Calculations on I4/mmm MoSi2(001) on Pnma Sr3GeO(010) with r2SCAN+rVV10 yield a d_min (film–substrate) of 1.67 Å.
Calculations on a film of Im-3m Ta(111) on I4_1/a BaMoO4(001) with r2SCAN+rVV10 yield a d_min (film–substrate) of 1.91 Å and an interface dipole (ID) of 0.75 eV.
Calculations on a film of I23 Bi12GeO20(100) on P3_221 SiO2(10-11), coincidence cell 2 with r2SCAN+rVV10 yield a d_min (film–substrate) of 1.59 Å.
With r2SCAN+rVV10, we obtain for P63/mmc RhTe(10-11) on R-3m RbTmO2(0001) a d_min (film–substrate) of 3.64 Å.
Calculations on a film of P-6m2 WC(11-20) on P4_2/mmc PtS(101) with r2SCAN+rVV10 yield a d_min (film–substrate) of 1.78 Å and an interface dipole (ID) of -0.40 eV.
With r2SCAN+rVV10, we obtain for Pa-3 CuS2(110) on Ama2 Sr2SnS4(010) a d_min (film–substrate) of 2.23 Å and an interface dipole (ID) of 1.10 eV.
With r2SCAN+rVV10, we obtain for a film of P4_2/mnm RuO2(110) on R-3m Ca2PI(10-14) a d_min (film–substrate) of 2.19 Å and an interface dipole (ID) of 2.82 eV.
Calculations on a film of Pn-3m SiC2N4(110) on Pm-3m KTaO3(110) with r2SCAN+rVV10 yield a d_min (film–substrate) of 1.61 Å.
Calculations on a film of Pm-3m FeCo(110) on Pnma LaLuO3(100) with r2SCAN+rVV10 yield a d_min (film–substrate) of 1.88 Å and an interface dipole (ID) of 1.61 eV.
Calculations on a film of P4/mmm Ba2Nb5O9(001) on F-43m BeTe(100), coincidence cell 2 with r2SCAN+rVV10 yield a d_min (film–substrate) of 1.51 Å and an interface dipole (ID) of -1.95 eV.
With r2SCAN+rVV10, we obtain for a film of P-3m1 Sb2Te(0001) on Fm-3m Cs2PbCl6(111) a d_min (film–substrate) of 3.36 Å and an interface dipole (ID) of -1.61 eV.
Calculations on a film of I4_1/amd ScVO4(101) on I4_1/a BaAu2O4(112) with r2SCAN+rVV10 yield a d_min (film–substrate) of 1.95 Å.
With r2SCAN+rVV10, we obtain for a film of P6_3/mcm Y5Si3(10-10) on P4/nmm LaCuOSe(100) a d_min (film–substrate) of 2.17 Å and an interface dipole (ID) of 0.385 eV.
Calculations on a film of F-43m InSb(100) on I-42d AgInTe2(001), coincidence cell 2 with r2SCAN+rVV10 yield a closest approach of atoms across the junction of 2.72 Å.
Calculations on a film of P4/mmm MnIr(110) on C2/c GdNbO4(010) with r2SCAN+rVV10 yield a d_min (film–substrate) of 1.98 Å and an interface dipole (ID) of 0.96 eV.
With r2SCAN+rVV10, we obtain for a film of Pm-3m HfIr3(110) on I-42d ZnGeAs2(110) a d_min (film–substrate) of 2.36 Å and an interface dipole (ID) of -0.12 eV.
Calculations on P-43m Cu3NbSe4(100) on Pnnm RuP2(101) with r2SCAN+rVV10 yield a d_min (film–substrate) of 2.33 Å.
Calculations on a film of Im-3m Cr(110) on P2_12_12_1 As2O5(100) with r2SCAN+rVV10 yield a d_min (film–substrate) of 1.83 Å and an interface dipole (ID) of -1.32 eV.
Calculations on a film of P6_3/mmc Ru(10-10) on I4/mmm SnF4(001) with r2SCAN+rVV10 yield a d_min (film–substrate) of 2.14 Å and an interface dipole (ID) of -2.15 eV.
With r2SCAN+rVV10, we obtain for Fm-3m TiC(100) on Pnma Cs2S(001) a d_min (film–substrate) of 2.57 Å and an interface dipole (ID) of 2.14 eV.
With r2SCAN+rVV10, we obtain for a film of P-62m TaN(11-20) on Pm-3m BaZrO3(100) a d_min (film–substrate) of 1.85 Å.
Calculations on a film of P4/mmm FeNi(100) on Fd-3m ZnFe2O4(110) with r2SCAN+rVV10 yield a d_min (film–substrate) of 1.85 Å and an interface dipole (ID) of -1.00 eV.
With r2SCAN+rVV10, we obtain for a film of Fd-3m LaPt2(110) on Fd-3m ZnAl2O4(110) a d_min (film–substrate) of 2.29 Å and an interface dipole (ID) of -0.856 eV.
Calculations on I41md TaP(001) on P63/mmc Mg(10-10) with r2SCAN+rVV10 yield a d_min (film–substrate) of 2.72 Å and a Φ(TaP) − Φ(Mg) of 0.938 eV.
With r2SCAN+rVV10, we obtain for R3m NiS(02-21) on Fm-3m BaTe(100) a d_min (film–substrate) of 2.55 Å and an interface dipole (ID) of 1.67 eV.